{"compound": "Zn₃P₂S₈", "space_group": "P4̄n2, tetragonal", "system": "S antisite on the Zn site (S_Zn), 4h site at (0, 0.5, 0.02)", "method": "r2SCAN with HSE06 band edges", "remark": "further charges may be stable", "unpaired electrons (charge 0)": 0.00, "unpaired electrons (charge -1)": 1, "unpaired electrons (charge -2)": 0.00}
{"compound": "BaSi7P10", "space_group": "P1", "system": "As on Si's site, site 1a at 0.41 0.3 0.74", "method": "r2SCAN with HSE06 band edges", "unpaired electrons (charge +1)": 0.00, "unpaired electrons (charge 0)": 1}
{"compound": "cesium scandium double molybdate (CsScMo₂O₈)", "space_group": "P3̄m1, trigonal", "system": "O self-interstitial (Oᵢ)", "method": "r2SCAN with HSE06 band edges", "unpaired electrons (charge +2)": 0.00, "unpaired electrons (charge +1)": 1, "unpaired electrons (charge 0)": 0.00, "unpaired electrons (charge -1)": 1, "unpaired electrons (charge -2)": 0.00}
{"compound": "Cu2InGaS4", "space_group": "I-4", "system": "Sn on In's site", "method": "r2SCAN with HSE06 band edges", "unpaired electrons (charge +1)": 0.00, "unpaired electrons (charge 0)": 1, "unpaired electrons (charge -1)": 0.00}
{"compound": "Cs3B6H12Se4Br", "space_group": "P63mc", "system": "Se vacancy, site 2b at 1/3 2/3 0.28", "method": "r2SCAN with HSE06 band edges", "remark": "further charges may be stable", "unpaired electrons (charge +1)": 1, "unpaired electrons (charge 0)": 0.00}
{"compound": "Ca₂BiO₂(AsO₄)", "space_group": "Cmc2₁, orthorhombic", "system": "As vacancy (V_As)", "method": "r2SCAN with HSE06 band edges", "remark": "further charges may be stable", "unpaired electrons (charge +2)": 1, "unpaired electrons (charge +1)": 0.00, "unpaired electrons (charge 0)": 1, "unpaired electrons (charge -2)": 1, "unpaired electrons (charge -3)": 0.00, "unpaired electrons (charge -5)": 0.00}
{"compound": "monoclinic zirconium(IV) oxide", "system": "Ru at the Zr position (Ru_Zr)", "method": "r2SCAN with HSE06 band edges", "remark": "further charges may be stable", "unpaired electrons (charge +4)": 0.00, "unpaired electrons (charge +3)": 1, "unpaired electrons (charge +2)": 2, "unpaired electrons (charge +1)": 3, "unpaired electrons (charge -1)": 1, "unpaired electrons (charge -2)": 0.00}
{"compound": "calcium diazide (Ca(N₃)₂)", "space_group": "Fddd, orthorhombic", "system": "H interstitial defect (Hᵢ)", "method": "r2SCAN with HSE06 band edges", "unpaired electrons (charge +1)": 0.00, "unpaired electrons (charge 0)": 1, "unpaired electrons (charge -1)": 0.00}
{"compound": "SrSb2F12", "space_group": "P-1", "system": "Si on Sb's site", "method": "r2SCAN+rVV10 with HSE06 band edges", "remark": "further charges may be stable", "unpaired electrons (charge 0)": 1, "unpaired electrons (charge -1)": 0.00}
{"compound": "Bi₃Al₅O₁₂", "space_group": "Ia3̄d, cubic", "system": "Bi vacancy (V_Bi)", "method": "r2SCAN with HSE06 band edges", "remark": "further charges may be stable", "unpaired electrons (charge -2)": 1, "unpaired electrons (charge -3)": 0.00}
{"compound": "HfSnS₃", "space_group": "Pnma, orthorhombic", "system": "Nb at the Hf position (Nb_Hf)", "method": "r2SCAN+rVV10 with HSE06 band edges", "unpaired electrons (charge +1)": 0.00, "unpaired electrons (charge 0)": 1, "unpaired electrons (charge -1)": 2, "unpaired electrons (charge -2)": 3}
{"compound": "CaCrO4", "space_group": "I41/amd", "system": "Cl on O's site", "method": "r2SCAN with HSE06 band edges", "unpaired electrons (charge +1)": 0.00, "unpaired electrons (charge 0)": 1}